DFT-r2SCAN gives NaCaSb (P-62m) a net moment of 0.00 μB/formula unit.
r2SCAN+rVV10 gives EuSnBi (I41/amd) (remark: the magnetic order is undecided) a net moment of 0.00 μB/formula unit.
DFT-r2SCAN gives ScCu4Zn (F-43m) a net moment of 0.00 μB/formula unit.
r2SCAN+U gives AgNiF₃ (Pnma) a net moment of 0.00 μB/formula unit.